DFT results

NbNi2 (Immm) (under biaxial strain of +3.6% in the (001) plane) was studied in r²SCAN, where its lowest optical phonon at the zone centre (negative if imaginary) equals 151.8 cm⁻¹. Al2Ga2SbAs3 (Pmm2) (under biaxial strain of +0.75% in the (001) plane) was studied in HSE06, where its lowest optical phonon at the zone centre (negative if imaginary) equals 60.90 cm⁻¹. Within HSE06, Mg2EuAs2 (P-3m1) (under biaxial strain of -1.5% in the (0001) plane, other dimensions fixed) is found to have a lowest optical phonon at the zone centre (negative if imaginary) of 99.18 cm⁻¹. Within GGA-PBEsol, Y3Cu2Al (P4/mmm) is found to have a lowest optical phonon at the zone centre (negative if imaginary) of 76.85 cm⁻¹. Within GGA-PBEsol, GaAl3N3As (Pm) (ε_[100] = +1.6%, uniaxial) is found to have a lowest optical phonon at the zone centre (negative if imaginary) of 87.11 cm⁻¹. AgCuHgSiS4 (I-4) was studied in PET-MAD-S 1.6 (machine-learned potential), where its lowest optical phonon at the zone centre (negative if imaginary) equals 31.39 cm⁻¹. Within MACE-MPA-0 (machine-learned potential), Mg4Zn2S3Se3 (P3m1) is found to have a lowest optical phonon at the zone centre (negative if imaginary) of 32.33 cm⁻¹. Within PET-OMat-S (machine-learned potential), MgAu5Al (P4/mmm) is found to have a lowest optical phonon at the zone centre (negative if imaginary) of 53.86 cm⁻¹. Within GGA-PBEsol, CsRbYInO4 (P2/m) is found to have a lowest optical phonon at the zone centre (negative if imaginary) of 57.01 cm⁻¹, a mean electronic relative permittivity of 4.217 and a long-wavelength refractive index (mean over directions) of 2.054. BaCaHf2O6 (Imm2) (constrained to the SrCaHf2O6 lattice) was studied in r²SCAN, where its lowest optical phonon at the zone centre (negative if imaginary) equals -68.80 cm⁻¹, its mean electronic relative permittivity equals 4.241 and its long-wavelength refractive index (mean over directions) equals 2.059. Within optB88-vdW, KInO2 (R-3m) (constrained to the KLuO2 lattice) is found to have a lowest optical phonon at the zone centre (negative if imaginary) of 109.0 cm⁻¹. Within PET-OMAD-S (machine-learned potential), Li2AlBSe4 (I-4) is found to have a lowest optical phonon at the zone centre (negative if imaginary) of 73.73 cm⁻¹.